Tl2CuHgCl5 (Cmc21) by r2SCAN+rVV10 => calculated electronic band gap 0.82 eV
MoRu3 intermetallic (P-6m2) by DFT (r2SCAN) => α_V/3 at 1000 K 7.8 10⁻⁶/K, α_V/3 at 1300 K 7.9 10⁻⁶/K
Ru(TeO3)2 (P2_1/c) by DFT (r2SCAN) => Néel temperature 24 K, MFA critical temperature T_c 32 K, Curie-Weiss temperature θ_CW -26 K, spin-wave bandwidth 8.7 meV, maximum magnon velocity v_max 5.1 km s⁻¹, lowest magnon velocity 2.7 km s⁻¹
Mn2Al intermetallic (I4/mmm), (110) plane strained biaxially by +1%, remaining dimensions unchanged by hybrid DFT (HSE06) => D(E) averaged from about 0.2 eV below to about 0.2 eV above E_F 0.790 states/eV per atom, avg. Fermi velocity v_F 3.165 10⁵ m/s, energy difference ΔE with respect to the unstrained lattice 3.257 meV atom⁻¹, mean biaxial stress (tension positive) 4.753 GPa
SrPt2Bi4 (P42/mnm) by r2SCAN+rVV10 => Re ε_r at 633 nm wavelength -5.2, ε_2 at 633 nm 24
Co2IO6 (P2/m) by r2SCAN+U => effective mass of holes in a direction inclined at 19° to [101] 7.3 m0, effective mass of holes in a direction inclined at 23° to [10−1] 25 m0
Li3RaAs2 (C2/m) by r2SCAN shifted to the HSE06 gap => calculated onset energy in excess of the band gap E_g 0.70 eV, optical absorption edge at 10 μm⁻¹ (direct transitions only) 2.25 eV, direct contribution to the absorption coefficient at 589 nm 6.0 per μm, ideal solar cell efficiency for a 0.5 μm thick absorber with direct absorption only 14.2 %
NbHfAl intermetallic (Imma) by DFT (PBEsol) => calculated electronic band gap 0.00 eV
K3B6O10Br (R3m) by DFT (r2SCAN) => rms displacement of Br along c at 298 K 0.156 Å, √⟨u_⊥c²⟩ of Br at 298 K 0.134 Å
C8H10N6O2 (P2_1/c) by r2SCAN+rVV10 => electron effective mass 19.00 m0
ZrTi4Zn intermetallic (P4/mmm) by DFT (r2SCAN) => color coordinate L* 79, CIELAB a* 2, colour coordinate b* 6, chroma C* 6
titanium tungsten nitride (TiWN2) (P4/mmm) by DFT (r2SCAN) => density 11.01 g/cm^3, cohesive energy per atom 6.45 eV per atom, N(E_F) 0.50 per eV per atom